crystal & symmetry & functional & remark & result \\
\hline
Hf$_{3}$O$_{8}$Zr & P$\bar{1}$ & DFT (r2SCAN) & - & phonon entropy S$_{ph}$(50 K) 12 J/(mol K); phonon entropy S$_{ph}$(100 K) 49 J/(mol K); phonon entropy S$_{ph}$(200 K) 139 J/(mol K); phonon entropy S$_{ph}$(298 K) 220 J/(mol K); phonon entropy S$_{ph}$(600 K) 397 J/(mol K); phonon entropy S$_{ph}$(1000 K) 542 J/(mol K) \\
Cl$_{8}$Na$_{6}$Sn & Fm$\bar{3}$m & r2SCAN+rVV10 & - & phonon entropy S$_{ph}$(50 K) 64 J/(mol K); phonon entropy S$_{ph}$(100 K) 202 J/(mol K); phonon entropy S$_{ph}$(200 K) 417 J/(mol K); phonon entropy S$_{ph}$(298 K) 558 J/(mol K); phonon entropy S$_{ph}$(600 K) 813 J/(mol K); phonon entropy S$_{ph}$(1000 K) 1004 J/(mol K) \\
Si$_{0.58}$B$_{0.32}$Al$_{0.1}$O$_{1.79}$ glass & - & r2SCAN+rVV10 & a learned potential made the glass & S$_{vib}$(300 K) 1.68 k_B per atom; E$_{ZPE}$ 111 meV atom⁻¹ \\
Ag$_{5}$Al$_{3}$ & P$\bar{1}$ & DFT (r2SCAN) & - & energy above the ground-state hull 22 meV atom⁻¹; cohesive energy E$_{c}$ 3.17 eV atom⁻¹; Fermi-level density of states 0.25 per eV per atom; γ$_{bare}$ 4.80 mJ/(mol K²); density ρ 7.82 g/cm^3 \\
Ge$_{2}$Se$_{4}$Si & P2$_{1}$/c & r2SCAN+rVV10 & - & molar heat capacity at constant volume at 50 K 68.6 J/(mol K); molar heat capacity at constant volume at 100 K 116.9 J/(mol K); molar heat capacity at constant volume at 200 K 151.2 J/(mol K); molar heat capacity at constant volume at 298 K 162.4 J/(mol K); molar heat capacity at constant volume at 600 K 171.5 J/(mol K); molar heat capacity at constant volume at 1000 K 173.6 J/(mol K) \\
Al$_{3}$Au$_{2}$Hf$_{3}$Rh & P$\bar{6}$2m & DFT (r2SCAN) & - & energy above the ground-state hull 0.0 meV atom⁻¹; cohesive energy E$_{c}$ 5.46 eV atom⁻¹; Fermi-level density of states 0.40 per eV per atom; γ$_{bare}$ 8.37 mJ/(mol K²); density ρ 11.62 g/cm^3; E$_{form}$ (SOC) -0.811 eV atom⁻¹ \\
Sr2Ni17 & R-3m & DFT (r2SCAN) & - & energy above the ground-state hull 42 meV atom⁻¹; cohesive energy E$_{c}$ 4.32 eV atom⁻¹; Fermi-level density of states 0.96 per eV per atom; γ$_{bare}$ 42.8 mJ/(mol K²); density ρ 7.98 g/cm^3 \\
STi$_{2}$ & P6$_{3}$/mmc & PBEsol+DMFT & - & γ$_{el}$ 5.367 mJ/(mol K²) \\